Calculated properties

1. 2H-MoSeS, fluorine-on-sulfur substitution (FS): r²SCAN+rVV10 with HSE06 band edges number of unpaired spins in charge state +1 0.00, number of unpaired spins in charge state 0 1
2. SrAuP(100) surface in I-4m2, 8.6 Å thick: HSE06 near-Fermi-level density of states (DOS, window half-width ≈ 0.2 eV) 0.247 states/eV per atom
3. Mg3HgTe4 in P-43m: r2SCAN (remark: without LO-TO splitting) maximum zone-center phonon frequency (no LO-TO splitting) 266 1/cm
4. AgNpBr5 in C2/c: r²SCAN+rVV10 shifted to the HSE06 gap computed absorption onset energy minus bandgap 0.09 eV, direct absorption onset at α = 10 μm⁻¹ 2.60 eV, direct contribution to the absorption coefficient at 589 nm 0.00 per μm, ideal solar cell efficiency for a 0.5 μm thick absorber with direct absorption only 12.6 %
5. MnFe6Al5 in Cmmm: r2SCAN elastic stiffness constant C44 117 GPa, elastic stiffness constant C55 106 GPa, elastic stiffness constant C66 14.5 GPa
6. TlGaTe2(110) surface in I4/mcm, top layer a half-occupied layer of Tl, then Te: r²SCAN+rVV10 half the trace of the surface stress tensor (tensile positive) 0.2 N/m
7. Sc3NbO(100) surface in Pm-3m: r2SCAN surface energy σ 1.27 J m⁻²
8. Sc2Ni4AlSi3 in P-4m2: r2SCAN DOS at EF 0.56 per eV per atom
9. Ag2ZnSn in P4/mmm, 119Sn Mössbauer spectrum: r2SCAN isomeric shift of Sn referred to CaSnO3 or SnO2 2.61 mm/s, electric quadrupole splitting at the tin nucleus -0.65 mm/s, Sn-site Vzz 7.79 ×10²¹ V/m², ηQ(Sn) 0.00
10. Ba2CaMgAl2F14 in C2/c: r2SCAN ∂Eg/∂p 92.9 meV/GPa, computed band-gap deformation potential dE_g/d ln V -6.75 eV, computed volume deformation potential of the minimum direct band gap -6.75 eV, inverse volume compressibility 72.7 GPa
11. LaMg12 in I4/mmm: r2SCAN incompressibility 40 GPa
12. Zr3InS in Cmcm: r2SCAN Zr 4d projected DOS at the Fermi level (states/eV per Zr atom) 0.82, In 5s projected DOS at the Fermi level (states/eV per In atom) 0.020, In 5p projected DOS at the Fermi level (states/eV per In atom) 0.17, S 3p projected DOS at the Fermi level (states/eV per S atom) 0.049
13. Mg6HfS8 in Fm-3m, holes: r²SCAN with spin–orbit coupling peak τ-scaled power factor σS²/τ at 300 K under the constraint abs(S) ≥ 100 μV K⁻¹ 14 ×10¹⁰ W/(m K² s)
14. Bi2O2Te in I4/mmm: r2SCAN (remark: doubtful: the gap is so narrow that the bands may be crossed or inverted) computed energy gap 0.13 eV
15. KAg3Te2 in C2/m, (110) surface, 4.3 Å film: PBEsol+D3(BJ) surface ionization potential 4.42 eV
16. NiRhNbO6 in P42nm: HSE06 computed smallest valence-to-conduction band separation at the same k-point 1.15 eV